First-principles data

We ran r2SCAN meta-GGA on orthorhombic TiRhGe in Pnma and found that its formation energy is -0.82 eV/atom.
When cubic Zr3NbN in Pm-3m is calculated with r2SCAN meta-GGA, the formation energy is -0.75 eV/atom.
When Zr3AlP in Cmcm is calculated with r2SCAN meta-GGA, the formation energy is -0.84 eV/atom.
We ran HSE06 hybrid DFT on tetragonal Hg2GeTe4 in I-42m and found that its formation energy is -0.18 eV/atom.
When monoclinic Au2Ga2SSe3 in C2 is calculated with optPBE-vdW, the formation energy is -0.37 eV/atom.
When tetragonal NbNi2 in I4/mmm is calculated with BLYP, the formation energy is -0.27 eV/atom.
When trigonal Sn2Pb9Si in P3m1 is calculated with HSE06 hybrid DFT, the formation energy is 0.27 eV/atom.
When cubic La6FeBi2 in Fm-3m is calculated with r2SCAN+rVV10, the formation energy is -0.53 eV/atom.
We ran r2SCAN meta-GGA on monoclinic Sr15PdSn8O32 in Pm and found that its formation energy is -2.52 eV/atom.
When rhombohedral Ba2Mg(BO3)2 in R-3m is calculated with HSE06 hybrid DFT, the formation energy is -2.87 eV/atom.
When orthorhombic MgPt4 in Imma is calculated with r2SCAN meta-GGA, the formation energy is -0.45 eV/atom.
When Ca7CuPd8Te8O48 in P-1 is calculated with r2SCANh, the formation energy is -1.40 eV/atom.